Simulation summary

Within rev-vdW-DF2, Ga1 P1 Ru2 (P4/mmm) is found to have a lowest ω_opt(Γ) (< 0 if imaginary) of 107.5 cm⁻¹.
Within rMS-RPBEl, Pt1 Te5 (P2/m) (+3.38% [010]/[100] shear strain) is found to have a DOS within ~0.2 eV of E_F of 0.269 states/eV per atom, an elastic strain energy of 3.459 meV/atom and a shearing stress of 1.153 GPa.